Computed values

Within r2SCAN+rVV10 and r2SCAN, BeGeSb2 (space group I-42d) (remark: signs depend on the cell's orientation) is found to have a piezoelectric strain coefficient (d14) of -1.0 pC/N and a piezoelectric strain coefficient (d36) of -1.2 pC/N. Within DFT (r2SCAN), K2ZnP4O12 (space group Cc) (remark: signs depend on the cell's orientation) is found to have a piezoelectric strain coefficient (d31) of 1.6 pC/N, a piezoelectric strain coefficient (d32) of -0.5 pC/N, a piezoelectric strain coefficient (d33) of -3.0 pC/N and a piezoelectric strain coefficient (d35) of 5.5 pC/N.